Calculated properties

amorphous Ca0.6Si0.4O1.4 on 4H-SiC by r2SCAN with hybrid band edges (remark: a learned potential made the glass) => hole tunneling barrier 2.768 eV
crystalline Ru$_{3}$Zr/amorphous Al$_{2}$O$_{3}$ gate stack, interfacial oxygen 7 nm⁻² by r2SCAN with HSE06 band edges (remark: a learned potential made the glass; doubtful) => E$_{F}$ − E$_{v}$ at the interface 3.869 eV
Pt$_{3}$Pd/amorphous Al$_{2}$O$_{3}$ gate stack by r2SCAN with HSE06 band edges (remark: a learned potential made the glass; doubtful) => E$_{F}$ − E$_{v}$ at the interface 3.12 eV
Au$_{3}$Fe/amorphous SiO$_{2}$ gate stack by r2SCAN with HSE06 band edges (remark: a learned potential made the glass; doubtful) => E$_{F}$ − E$_{v}$ at the interface 4.36 eV
Pt$_{3}$Ru/amorphous HfSiO$_{4}$ gate stack by r2SCAN with HSE06 band edges (remark: a learned potential made the glass; doubtful) => E$_{F}$ − E$_{v}$ at the interface 3.308 eV
largely disordered CrHf/amorphous ZrO$_{2}$ gate stack, interfacial oxygen 4.5 nm⁻² by r2SCAN with HSE06 band edges (remark: a learned potential made the glass; doubtful) => E$_{F}$ − E$_{v}$ at the interface 4.255 eV
crystalline ZrC/amorphous HfO$_{2}$ gate stack, interfacial oxygen 2 nm⁻² by r2SCAN with HSE06 band edges (remark: a learned potential made the glass; doubtful) => E$_{F}$ − E$_{v}$ at the interface 4.492 eV
crystalline NiW on amorphous ZrO2 with 2 O/nm² between them by r2SCAN with HSE06 band edges (remark: a learned potential made the glass; doubtful) => E$_{F}$ − E$_{v}$ at the interface 3.609 eV